| Formula | Symmetry | System | Functional | Result |
|---|---|---|---|---|
| MgHgSe2 | P3m1 | - | r²SCAN+rVV10 | magnesium electric field gradient (V_zz) 1.09 ×10²¹ V/m²; (V_xx − V_yy)/V_zz at the Mg site 0.00; modulus of the magnesium nuclear quadrupole coupling e²Qq/h 5.26 MHz; position of the highest-frequency peak in the magnesium NQR spectrum 1.58 MHz |
| tetragonal Cu2MgTiS4 | I-42m, no. 121 | Ni_Mg | r²SCAN with HSE06 band edges | ZPL position for hole capture by a center of charge -1 1.26 eV; E_rel (h⁺ capture at q = -1) 0.14 eV; average vibrational quantum for hole capture by a center of charge -1 34 meV; PL band maximum ħω_max for radiative capture of a VBM hole in charge state -1 1.12 eV |
| InNb2S4 | Imm2 | - | r2SCAN | interband contribution to ε_2 at 0.5 eV 5.7; interband contribution to ε_2 at 0.75 eV 5.9; interband contribution to ε_2 at 1 eV 4.9; interband contribution to ε_2 at 1.25 eV 3.3; interband contribution to ε_2 at 1.5 eV 2.0; interband contribution to ε_2 at 2 eV 5.0 |
| orthorhombic Sc6MgAl5 | Cmmm, no. 65 | - | r2SCAN | modulus of rigidity (G) 48.1 GPa; elastic modulus 119 GPa; Poisson's ratio ν 0.24; calculated density 3.01 g/cm^3; K 76.9 GPa; A_U 4.3 |
| hexagonal LiLaSi | P-62m, no. 189 | - | r2SCAN | average volume per atom 23.6 A^3/atom |
| trigonal SrCeInBr6 | P-31c, no. 163 | - | r²SCAN+U | electron DOS effective mass 30 m0; effective density of states in the conduction band at 300 K 4.2e+21 cm^-3; gap to the next-higher conduction band in the same spin channel 0.00 eV; energy offset to the CBM of the other spin channel 0.85 eV; m*_DOS,h 18 m0; VB effective density of states at 300 K 1.9e+21 cm^-3 |
| trigonal Mg2CoBr6 | P-31m, no. 162 | - | r²SCAN+U+rVV10 | formation energy per atom -1.36 eV per atom |
| monoclinic Ca2Ag3In2 | C2/m, no. 12 | - | r2SCAN | calcium electric field gradient (V_zz) -0.40 ×10²¹ V/m²; (V_xx − V_yy)/V_zz at the Ca site 0.80; modulus of the calcium nuclear quadrupole coupling e²Qq/h 0.390 MHz; position of the highest-frequency peak in the calcium NQR spectrum 0.078 MHz; indium electric field gradient (V_zz) -6.80 ×10²¹ V/m²; (V_xx − V_yy)/V_zz at the In site 0.46 |